Computed values

AlIn3SnO8 in Cm
functional: DFT-r2SCAN
average bond length from Al to its 4 closest atoms: 1.811 Å